Computed values

Co5 Ni1 Pt4 (Cmmm) by EAM (force field) -> volume of the conventional unit cell (Z = 2) 248.4 Å³, volume per atom 12.42 Å³
ordered AlP₀.₆Sb₀.₄ (Imm2) by r2SCAN -> volume of the conventional unit cell 474.6 Å³, number of atoms in the cell 20
Cd2 Mg1 Te4 Zn1 (R3m) by SevenNet-l3i5+D3(BJ) (machine-learned potential) -> volume of the conventional unit cell (hexagonal axes) 782.8 Å³, number of atoms in the cell 24
Ca1 Cu1 Pd1 Y1 (Amm2) by r2SCAN -> volume of the conventional unit cell (Z = 2) 181.1 Å³
Hg1 Ta8 (I4/mmm) by PET-MAD-S 1.6 (machine-learned potential) -> volume of the conventional unit cell 327.8 Å³, number of formula units Z 2
Bi1 Cl6 Rb1 Sr1 (P3̄1c) by r²SCAN+rVV10 -> volume of the conventional unit cell 621.0 Å³, number of atoms in the cell 18, volume per atom 34.50 Å³
CrSi2-type HfSn₂ by r2SCAN -> volume of the conventional unit cell (Z = 3) 200.2 Å³
HfGaS2 (R-3m) by r2SCAN -> volume of the conventional unit cell (hexagonal axes, 12 atoms) 280.5 Å³, volume per atom 23.38 Å³
Cr1 Fe1 Mn2 Zr2 (C2/m) by r²SCAN+rVV10 (remark: doubtful) -> volume of the conventional unit cell 188.0 Å³, number of formula units Z 2
Al1 Cl6 Cs2 K1 (Fm3̄m) by LDA -> volume of the conventional unit cell (Z = 4) 1092 Å³
Pd1 Ta5 (P1̄) by PBEsol -> volume of the conventional unit cell (Z = 1) 102.9 Å³
Mg1 O6 Zn5 (P3m1) by PBE -> volume of the conventional unit cell 147.7 Å³, number of atoms in the cell 12
Au1 Cu1 Sn1 (I4mm) by r2SCAN -> volume of the conventional unit cell (Z = 2) 107.4 Å³, volume per atom 17.89 Å³
ZrPtSn (F-43m) by r2SCAN -> volume of the conventional unit cell 259.3 Å³, number of formula units Z 4, volume per atom 21.61 Å³
Ca1 Ni15 Zn24 (P1̄) by r2SCAN -> volume of the conventional unit cell (40 atoms) 514.0 Å³
Ag1 Au1 S1 (C2/m) by PBEsol -> volume of the conventional unit cell 928.3 Å³, number of atoms in the cell 48, volume per atom 19.34 Å³